Simulation summary

monoclinic Al3 Ge1 O8 Sc1 [Cm, No. 8] by PBEsol -> polycrystalline transverse sound velocity 4.639 km/s, θD from the mean sound velocity 698.5 K
Mn2AlSi [Pmmm] by r²SCAN -> fractional change in magnetic moment per fractional change in volume 1.13, bulk modulus −V(∂P/∂V) 114 GPa
tetragonal Au1 Cl6 Cu1 Tl2 [I4/mmm, No. 139] by r²SCAN+rVV10 shifted to the HSE06 gap -> refractive index in the long-wavelength limit 4.13, optical dielectric constant 17.0, zero-frequency electronic birefringence Δn(0) 2.531, birefringence Δn at 589 nm 1.765, lowest photon energy with direct absorption coefficient α_dir ≥ 1 μm⁻¹ 0.60 eV, calculated absorption threshold measured from the band-gap energy 0.12 eV
monoclinic Cl5 Mn1 Rb1 Sr1 [C2/c, No. 15] by HSE06 -> max. abs. magnetic moment per Mn atom (within atomic spheres) 4.36 Bohr magnetons
orthorhombic B3 Ta1 V1 [Cmcm, No. 63] by r²SCAN -> magnitude of the V quadrupole coupling constant 3.15 MHz, maximum vanadium nuclear quadrupole resonance (NQR) frequency 0.673 MHz
trigonal Be2 C2 Nb1 [P-3m1, No. 164] by PBEsol -> crystal density 5.28 g/cc, energy above the convex hull of competing phases 58 meV atom⁻¹, density of states at the Fermi energy 0.22 per eV per atom
Sr2ZnIn3 [Cm] by r²SCAN -> ωp 3.26 eV, root mean square (RMS) electron velocity on the Fermi surface 6.02 ×10⁵ m/s, bulk resistivity × electron mean free path 28.9 ×10⁻¹⁶ Ω m², smallest intraband plasma frequency 2.87 eV, ωp,max 3.69 eV, ρ0λ along the best axis 23.5 ×10⁻¹⁶ Ω m²
tetragonal Pd1 Rh1 Sb1 [P4/nmm, No. 129] by r²SCAN -> unscreened intraband plasma energy 3.31 eV, lowest principal unscreened plasma frequency 2.71 eV, lowest plasmon energy 14.71 eV, plasmonic FOM (−Re ε/Im ε) at 633 nm 0.14, fraction of incident sunlight absorbed by an opaque specimen 42 %, visible light transmittance of a 10 nm film 21 %
MoNi3 [R-3m] by PBEsol -> bulk modulus B 228 GPa
monoclinic Ba3 Ca4 Si2 Sn2 Sr1 [Pm, No. 6], (1,1) superlattice by r²SCAN -> crystal density 3.780 g/cc, mean nearest-neighbour (NN) spacing 3.252 Å, length of lattice vector a 8.614 Å, b-axis lattice constant 5.149 Å, unit-cell edge length c 9.444 Å, β (conventional cell) 90.23 degrees
monoclinic Cr1 P1 S1 Se3 [C2/m, No. 12] by HSE06 -> calculated energy band gap 1.44 eV
orthorhombic Ba1 Bi1 Cl1 O2 [Cmcm, No. 63], calculated at 300 K by r²SCAN -> median mean free path Λ of thermal energy carriers 21 nm, median heat-carrier speed 1.7 km/s, median τph (heat carriers) 13 ps
orthorhombic Al1 Bi1 Se5 Sr2 [Cmc21, No. 36] by r²SCAN+rVV10 -> mean net atomic charge of Sr from Bader analysis 1.53 e, mean net atomic charge of Bi from Bader analysis 1.16 e, mean net atomic charge of Al from Bader analysis 2.20 e, mean net atomic charge of Se from Bader analysis -1.28 e
orthorhombic NdFeO3, geometry: r2SCAN+U by PBEsol with ACBN0's U's (remark: 4f levels left out) -> calculated energy band gap 2.34 eV; vs experiment: optical gap = 2.06 eV (orthorhombic)
cubic Br6 Cs2 Li1 Tl1 [Fm-3m, No. 225] by r²SCAN+rVV10 -> main component Vzz of the EFG tensor at Cs 0.00 ×10²¹ V/m², main component Vzz of the EFG tensor at Li 0.00 ×10²¹ V/m², main component Vzz of the EFG tensor at Tl 0.00 ×10²¹ V/m², main component Vzz of the EFG tensor at Br 31.1 ×10²¹ V/m², ηQ(Br) 0.00, magnitude of the Br quadrupole coupling constant 232 MHz
jeppeite (K2Ti6O13) [C2/m, No. 12] by r²SCAN -> gravimetric heat capacity at constant volume (298 K) 0.690 J g⁻¹ K⁻¹
yellow-phase CsSnI3 [Pnma] by B3LYP -> formation energy from the elements -1.07 eV per atom
tetragonal ordered Ga0.2Al0.8P [I-4, No. 82] by PBEsol (remark: doubtful) -> me* 0.32 mₑ
orthorhombic Ba1 O5 Tb2 Zn1 [Pnma, No. 62], calculated at 600 K by r²SCAN -> median mean free path Λ of thermal energy carriers 18 nm, median heat-carrier speed 2.6 km/s, median τph (heat carriers) 6.4 ps
tetragonal ordered Mg0.5Zn0.5Hf2 [P4/mmm, No. 123] by r²SCAN -> second-order elastic constant C11 174 GPa, second-order elastic constant C12 23.4 GPa, second-order elastic constant C13 82.3 GPa, second-order elastic constant C33 89.9 GPa, second-order elastic constant C44 90.4 GPa, second-order elastic constant C66 45.1 GPa
Cd3Te2Se [Cc], F on Te's site, site 4a at 0.38 0.25 0.64, in the growth that favours it most by r²SCAN+rVV10 with HSE06 band edges -> defect formation energy E^f for a mid-gap Fermi level 1.12 eV
WAlB [Cmcm] by r²SCAN+rVV10 -> crystal density 10.69 g/cc, energy above the convex hull of competing phases -19 meV atom⁻¹, cohesive energy Ec 6.47 eV per atom, density of states at the Fermi energy 0.19 per eV per atom
rhombohedral Co6 Ir1 [R-3m, No. 166] by r²SCAN -> crystal density 11.15 g/cc, cohesive energy Ec 5.01 eV per atom, density of states at the Fermi energy 0.81 per eV per atom
tetragonal Mn1 Pd12 Sc3 [P4/mmm, No. 123] by r²SCAN -> formation energy from the elements -0.73 eV per atom
trigonal Cm2CCl2 [P-3m1, No. 164] by r²SCAN+rVV10 -> volume per atom 23.0 Å^3/atom
a-La0.9Ti0.1O1.55 in contact with GaN by r²SCAN with hybrid band edges (remark: a learned potential made the glass) -> VBO (GaN − La0.9Ti0.1O1.55) 0.110 eV
monoclinic Ga2O3, H-F pair (H(i)–F(O)) by r²SCAN -> ε(2+/0) − Ev 2.91 eV
Cs2NpO2Se2 [C2/m] by r²SCAN+rVV10 -> hole eff. mass (17° from a) 2.3 mₑ, mh* (∥ b) 4.5 mₑ, hole effective mass mh* at 17° from the (001) normal 6.2 mₑ
AuAlS2 [P63/mmc], at 600 K by r²SCAN -> intragrain lattice thermal conductivity along a for a grain size of 100 nm 5.0 W/m·K, lattice thermal conductivity along the b axis within a single 100 nm grain 5.0 W/m·K, lattice thermal conductivity κL of an individual 100 nm crystallite along the c axis 6.2 W/m·K
K3BAs2 [C2/c], self-trapped electron by r²SCAN+rVV10 (remark: no self-trapped carrier was found) -> self-trapping energy 0.00 eV
tetragonal Au1 Cu1 Pd2 [P4/mmm, No. 123] by MACE-MPA-0 (machine-learned potential) -> lowest Γ-point phonon frequency excluding acoustic modes (imaginary reported as negative) 91.50 cm-1
orthorhombic Ge1 La3 Sn1 [Fmmm, No. 69] by r²SCAN -> Sn–Sn nearest-neighbor distance 2.94 Å, dNN(La–Ge) 3.13 Å